crystal & symmetry & method & Sommerfeld parameter γ [mJ/(mol K²)] \\
\hline
HfMo₂Si₂C₅ & R3m, No. 160 & PBEsol+DMFT & 6.83 \\